antifluorite Na2O (111)/cubic AlP (111)A junction by r2SCAN+rVV10 -> work of separation 1.88 J/m², shortest distance across 1.87 Å, interface dipole -4.30 eV